Simulation summary

Calculations on GeS2 (space group I-42d) with GW (G0W0@r2SCAN) yield a calculated direct gap E_g^dir of 4.27 eV, a quasiparticle renormalization factor Z at the VBM of 0.76, a spectral weight of the quasiparticle peak at the CBM of 0.79, a calculated band gap with SOC of 4.22 eV and a calculated min. direct gap (incl. SOC) of 4.26 eV. As measured, GeS2 (amorphous) has an optical gap of 3.15 eV.

With DFT (PBEsol), we obtain for monoclinic SrCa2Cu9 (space group C2/m) (remark: doubtful: it relaxed to a cell whose proportions differ from the given one's by over 8%) a bulk modulus of 83 GPa.

Calculations on tetragonal Sr2CaPd4Zn3 (space group P-4m2) with DFT (r2SCAN) yield a hyperbolic bandwidth of 0.00 eV and an avg. Im ε_inter for λ from 800 to 2500 nm of 38.

With r2SCAN+rVV10 with HSE06 band edges, we obtain for a vacancy on the Se sublattice in tetragonal Ag3InGa2Se6 (space group I-4) (site 8g at 0.23 0.26 0.12, in the growth that favours it most) (remark: further charges may be stable) an energy of defect formation with the Fermi level at the gap centre of 1.55 eV.

Calculations on rhombohedral ordered Sn0.375Ge0.375Si0.25 (space group R3m) with PET-OMAD-S (machine-learned potential) yield a lowest Γ-point phonon frequency excluding acoustic modes (imaginary reported as negative) of 19.10 1/cm.

With r2SCAN+U+rVV10, we obtain for monoclinic CoBr2·4H2O (space group P21/c) a bulk modulus of 20 GPa.

Calculations on tetragonal YIn(PO4)2 (space group I-4m2) (at 300 K) with DFT (r2SCAN) yield a third- to second-order force ratio F_3/F_2 in percent at classical thermal displacements of 12, a 100 × τ_4ph⁻¹/τ_total⁻¹ for heat-carrying modes of 8 and a tunnelling contribution as a percentage of thermal conductivity of 4.

Calculations on monoclinic Rh2Au4In7Sn (space group Pm) with PET-OMat-S (machine-learned potential) yield a bulk modulus of 66 GPa.

With HSE06 with spin–orbit coupling, we obtain for holes in Ca3Ga3SbSi2O14 (space group P321) (remark: The holes are so heavy that they may hop rather than move in bands, which the calculation assumes) a S (300 K, doping 1e+18 cm⁻³) of 787 μV/K, a S (300 K, doping 1e+19 cm⁻³) of 588 μV/K, a S (300 K, doping 1e+20 cm⁻³) of 390 μV/K and a S (300 K, doping 1e+21 cm⁻³) of 194 μV/K.

Calculations on a S interstitial in monoclinic As2Se2S (space group C2/m) with r2SCAN+rVV10 with HSE06 band edges (remark: further charges may be stable) yield an ε(0/2-) − E_v of 0.97 eV and an E_c − ε(0/2-) of 0.14 eV.

Calculations on monoclinic PtSeS (space group C2/m) with r2SCAN+rVV10 yield a high-frequency edge of the phonon DOS of 348 1/cm, an average phonon wavenumber of 209 1/cm, a Debye temperature from the first moment of the phonon density of states of 400 K, a width of the largest phonon bandgap of 44 1/cm, an E_ZPE of 38.8 meV per atom and a constant-volume specific heat capacity at 298 K of 0.222 J g⁻¹ K⁻¹.

With EAM (force field), we obtain for orthorhombic W3TaMo2Al2 (space group Pmm2) a volume of 16.9 Å3/atom.

Calculations on monoclinic TlCuScBr6 (space group C2) with r2SCAN+rVV10 yield an energy above the convex hull of 59 meV per atom, a cohesive energy of 3.35 eV atom⁻¹, a density ρ of 4.75 g/cm³ and a DFT+SOC formation energy of -1.149 eV atom⁻¹.

With r2SCAN with HSE06's shift, we obtain for amorphous In49Ge29Zn14Sn8 oxide (remark: a learned potential made the glass) a refractive index n at λ = 633 nm of 2.006.

With HSE06 with spin–orbit coupling, we obtain for free holes in strontium pyroantimonate weberite a S (600 K, doping 1e+18 cm⁻³) of 734 μV/K, a S (600 K, doping 1e+19 cm⁻³) of 536 μV/K, a S (600 K, doping 1e+20 cm⁻³) of 339 μV/K and a S (600 K, doping 1e+21 cm⁻³) of 149 μV/K.

With DFT (PBEsol), we obtain for tetragonal Ti8MnAl7 (space group I4/mmm) a total magnetic moment per atom of 0.00 μB/atom.